DFT results

orthorhombic AlZnAg4 (Cmmm, no. 65) | r²SCAN (remark: metallic, and in good metals electrons carry most of the heat) | bulk/shear modulus ratio: 4.54 | longitudinal sound velocity: 3.95 km s⁻¹ | v_t: 1.63 km s⁻¹ | average speed of sound: 1.85 km s⁻¹ | θ_D: 217 K | minimum lattice thermal conductivity κ_min: 0.63 W/m·K
TaMo8 (I4/mmm) | r²SCAN (remark: metallic, and in good metals electrons carry most of the heat) | bulk/shear modulus ratio: 2.14 | longitudinal sound velocity: 6.25 km s⁻¹ | v_t: 3.36 km s⁻¹ | average speed of sound: 3.75 km s⁻¹ | θ_D: 444 K | minimum lattice thermal conductivity κ_min: 1.1 W/m·K
orthorhombic MoTaTe4 (Pmn2_1, no. 31) | r2SCAN+rVV10 (remark: metallic, and in good metals electrons carry most of the heat) | bulk/shear modulus ratio: 2.26 | longitudinal sound velocity: 3.03 km s⁻¹ | v_t: 1.60 km s⁻¹ | average speed of sound: 1.79 km s⁻¹ | θ_D: 179 K | minimum lattice thermal conductivity κ_min: 0.39 W/m·K
orthorhombic AuMg4Ba (Pmma, no. 51) | r²SCAN (remark: metallic, and in good metals electrons carry most of the heat) | bulk/shear modulus ratio: 1.94 | longitudinal sound velocity: 3.53 km s⁻¹ | v_t: 1.95 km s⁻¹ | average speed of sound: 2.18 km s⁻¹ | θ_D: 215 K | minimum lattice thermal conductivity κ_min: 0.46 W/m·K
TiNi3 (P63/mmc) | r²SCAN (remark: metallic, and in good metals electrons carry most of the heat) | bulk/shear modulus ratio: 2.27 | longitudinal sound velocity: 6.45 km s⁻¹ | v_t: 3.40 km s⁻¹ | average speed of sound: 3.80 km s⁻¹ | θ_D: 503 K | minimum lattice thermal conductivity κ_min: 1.5 W/m·K
orthorhombic La5Ge2Bi2 (Cmce, no. 64) | r2SCAN+rVV10 (remark: metallic, and in good metals electrons carry most of the heat) | bulk/shear modulus ratio: 3.13 | longitudinal sound velocity: 3.10 km s⁻¹ | v_t: 1.47 km s⁻¹ | average speed of sound: 1.65 km s⁻¹ | θ_D: 155 K | minimum lattice thermal conductivity κ_min: 0.33 W/m·K
tetragonal Au4Ti (I4/m, no. 87) | r²SCAN (remark: metallic, and in good metals electrons carry most of the heat) | bulk/shear modulus ratio: 3.60 | longitudinal sound velocity: 3.64 km s⁻¹ | v_t: 1.64 km s⁻¹ | average speed of sound: 1.85 km s⁻¹ | θ_D: 214 K | minimum lattice thermal conductivity κ_min: 0.58 W/m·K
LaZn2Ga2 (I4/mmm) | r²SCAN (remark: metallic, and in good metals electrons carry most of the heat) | bulk/shear modulus ratio: 1.76 | longitudinal sound velocity: 4.45 km s⁻¹ | v_t: 2.53 km s⁻¹ | average speed of sound: 2.81 km s⁻¹ | θ_D: 311 K | minimum lattice thermal conductivity κ_min: 0.73 W/m·K
HfTiMnRh (P4mm) | r²SCAN (remark: metallic, and in good metals electrons carry most of the heat) | bulk/shear modulus ratio: 2.17 | longitudinal sound velocity: 5.43 km s⁻¹ | v_t: 2.90 km s⁻¹ | average speed of sound: 3.24 km s⁻¹ | θ_D: 391 K | minimum lattice thermal conductivity κ_min: 1.0 W/m·K
tetragonal InPt6Ta (P4/mmm, no. 123) | r²SCAN (remark: metallic, and in good metals electrons carry most of the heat) | bulk/shear modulus ratio: 2.60 | longitudinal sound velocity: 4.37 km s⁻¹ | v_t: 2.20 km s⁻¹ | average speed of sound: 2.47 km s⁻¹ | θ_D: 293 K | minimum lattice thermal conductivity κ_min: 0.77 W/m·K
triclinic C12H12Br2CdN2O2 (P-1, no. 2) | r2SCAN+rVV10 | bulk/shear modulus ratio: 1.90 | longitudinal sound velocity: 3.76 km s⁻¹ | v_t: 2.09 km s⁻¹ | average speed of sound: 2.33 km s⁻¹ | θ_D: 320 K | minimum lattice thermal conductivity κ_min: 0.94 W/m·K
rhombohedral Al2Zn7Hf3 (R-3m, no. 166) | r²SCAN (remark: metallic, and in good metals electrons carry most of the heat) | bulk/shear modulus ratio: 1.60 | longitudinal sound velocity: 4.87 km s⁻¹ | v_t: 2.84 km s⁻¹ | average speed of sound: 3.15 km s⁻¹ | θ_D: 374 K | minimum lattice thermal conductivity κ_min: 0.93 W/m·K
tetragonal Pd2Y2O5 (P4_2/m, no. 84) | r²SCAN | bulk/shear modulus ratio: 3.16 | longitudinal sound velocity: 5.67 km s⁻¹ | v_t: 2.68 km s⁻¹ | average speed of sound: 3.01 km s⁻¹ | θ_D: 387 K | minimum lattice thermal conductivity κ_min: 1.1 W/m·K
monoclinic RbC4O2N2H3S (rubidium 2-thiobarbiturate) (C2/m, no. 12) | r²SCAN | bulk/shear modulus ratio: 2.67 | longitudinal sound velocity: 3.50 km s⁻¹ | v_t: 1.75 km s⁻¹ | average speed of sound: 1.96 km s⁻¹ | θ_D: 249 K | minimum lattice thermal conductivity κ_min: 0.71 W/m·K
Ca11Al14O32 (C2) | r²SCAN | bulk/shear modulus ratio: 1.92 | longitudinal sound velocity: 8.05 km s⁻¹ | v_t: 4.47 km s⁻¹ | average speed of sound: 4.97 km s⁻¹ | θ_D: 599 K | minimum lattice thermal conductivity κ_min: 1.5 W/m·K
rhombohedral AgCuPt2 (R-3m, no. 166) | r²SCAN (remark: metallic, and in good metals electrons carry most of the heat) | bulk/shear modulus ratio: 2.92 | longitudinal sound velocity: 4.26 km s⁻¹ | v_t: 2.07 km s⁻¹ | average speed of sound: 2.32 km s⁻¹ | θ_D: 282 K | minimum lattice thermal conductivity κ_min: 0.77 W/m·K
Ba3Sn2S7 (P21/c) | r2SCAN+rVV10 | bulk/shear modulus ratio: 2.14 | longitudinal sound velocity: 3.63 km s⁻¹ | v_t: 1.95 km s⁻¹ | average speed of sound: 2.18 km s⁻¹ | θ_D: 212 K | minimum lattice thermal conductivity κ_min: 0.45 W/m·K
rhombohedral PdY8Te4Se3 (R-3m, no. 166) | r2SCAN+rVV10 (remark: metallic, and in good metals electrons carry most of the heat) | bulk/shear modulus ratio: 1.80 | longitudinal sound velocity: 4.41 km s⁻¹ | v_t: 2.49 km s⁻¹ | average speed of sound: 2.77 km s⁻¹ | θ_D: 276 K | minimum lattice thermal conductivity κ_min: 0.59 W/m·K
orthorhombic InAu5 (Cmmm, no. 65) | r²SCAN (remark: metallic, and in good metals electrons carry most of the heat) | bulk/shear modulus ratio: 7.88 | longitudinal sound velocity: 3.08 km s⁻¹ | v_t: 1.02 km s⁻¹ | average speed of sound: 1.16 km s⁻¹ | θ_D: 131 K | minimum lattice thermal conductivity κ_min: 0.41 W/m·K
orthorhombic CaSr5Ba6 (Immm, no. 71) | r²SCAN (remark: metallic, and in good metals electrons carry most of the heat) | bulk/shear modulus ratio: 1.53 | longitudinal sound velocity: 2.56 km s⁻¹ | v_t: 1.51 km s⁻¹ | average speed of sound: 1.68 km s⁻¹ | θ_D: 127 K | minimum lattice thermal conductivity κ_min: 0.20 W/m·K
monoclinic Sn4Sr5 (C2/m, no. 12) | r²SCAN (remark: metallic, and in good metals electrons carry most of the heat) | bulk/shear modulus ratio: 1.47 | longitudinal sound velocity: 3.65 km s⁻¹ | v_t: 2.18 km s⁻¹ | average speed of sound: 2.41 km s⁻¹ | θ_D: 218 K | minimum lattice thermal conductivity κ_min: 0.41 W/m·K
monoclinic V3LaO9 (P2_1/m, no. 11) | r²SCAN | bulk/shear modulus ratio: 3.47 | longitudinal sound velocity: 4.96 km s⁻¹ | v_t: 2.26 km s⁻¹ | average speed of sound: 2.55 km s⁻¹ | θ_D: 320 K | minimum lattice thermal conductivity κ_min: 0.94 W/m·K
KYP4O12 (C2/c) | r²SCAN | bulk/shear modulus ratio: 1.19 | longitudinal sound velocity: 5.07 km s⁻¹ | v_t: 3.19 km s⁻¹ | average speed of sound: 3.51 km s⁻¹ | θ_D: 444 K | minimum lattice thermal conductivity κ_min: 1.2 W/m·K
tetragonal Zn14AgPd (P4/mmm, no. 123) | r²SCAN (remark: metallic, and in good metals electrons carry most of the heat) | bulk/shear modulus ratio: 4.28 | longitudinal sound velocity: 4.01 km s⁻¹ | v_t: 1.69 km s⁻¹ | average speed of sound: 1.91 km s⁻¹ | θ_D: 235 K | minimum lattice thermal conductivity κ_min: 0.70 W/m·K
rhombohedral Zr3Tl2OF12 (R-3m, no. 166) | r²SCAN | bulk/shear modulus ratio: 2.02 | longitudinal sound velocity: 4.34 km s⁻¹ | v_t: 2.37 km s⁻¹ | average speed of sound: 2.65 km s⁻¹ | θ_D: 324 K | minimum lattice thermal conductivity κ_min: 0.86 W/m·K
orthorhombic BPS4 (boron thiophosphate) (P222, no. 16) | r2SCAN+rVV10 | bulk/shear modulus ratio: 2.08 | longitudinal sound velocity: 3.97 km s⁻¹ | v_t: 2.15 km s⁻¹ | average speed of sound: 2.40 km s⁻¹ | θ_D: 258 K | minimum lattice thermal conductivity κ_min: 0.60 W/m·K
tetragonal Al4Ni3Mn (P4/mmm, no. 123) | r²SCAN (remark: metallic, and in good metals electrons carry most of the heat) | bulk/shear modulus ratio: 1.72 | longitudinal sound velocity: 6.52 km s⁻¹ | v_t: 3.73 km s⁻¹ | average speed of sound: 4.15 km s⁻¹ | θ_D: 536 K | minimum lattice thermal conductivity κ_min: 1.5 W/m·K
tetragonal Rh12Fe3Mn (P4/mmm, no. 123) | r²SCAN (remark: metallic, and in good metals electrons carry most of the heat) | bulk/shear modulus ratio: 2.04 | longitudinal sound velocity: 5.91 km s⁻¹ | v_t: 3.22 km s⁻¹ | average speed of sound: 3.59 km s⁻¹ | θ_D: 448 K | minimum lattice thermal conductivity κ_min: 1.2 W/m·K
monoclinic Rh2Ca3As4 (C2/m, no. 12) | r²SCAN (remark: metallic, and in good metals electrons carry most of the heat) | bulk/shear modulus ratio: 2.98 | longitudinal sound velocity: 4.06 km s⁻¹ | v_t: 1.95 km s⁻¹ | average speed of sound: 2.20 km s⁻¹ | θ_D: 238 K | minimum lattice thermal conductivity κ_min: 0.59 W/m·K
tetragonal Bi2TmO4I (P4/mmm, no. 123) | r²SCAN | bulk/shear modulus ratio: 1.74 | longitudinal sound velocity: 3.87 km s⁻¹ | v_t: 2.21 km s⁻¹ | average speed of sound: 2.46 km s⁻¹ | θ_D: 278 K | minimum lattice thermal conductivity κ_min: 0.67 W/m·K
TiPd5Al (P4/mmm) | r²SCAN (remark: metallic, and in good metals electrons carry most of the heat) | bulk/shear modulus ratio: 2.35 | longitudinal sound velocity: 5.31 km s⁻¹ | v_t: 2.77 km s⁻¹ | average speed of sound: 3.10 km s⁻¹ | θ_D: 372 K | minimum lattice thermal conductivity κ_min: 0.98 W/m·K
trigonal Ca2SrSb2 (P-3m1, no. 164) | r2SCAN+rVV10 | bulk/shear modulus ratio: 1.80 | longitudinal sound velocity: 3.94 km s⁻¹ | v_t: 2.23 km s⁻¹ | average speed of sound: 2.48 km s⁻¹ | θ_D: 224 K | minimum lattice thermal conductivity κ_min: 0.43 W/m·K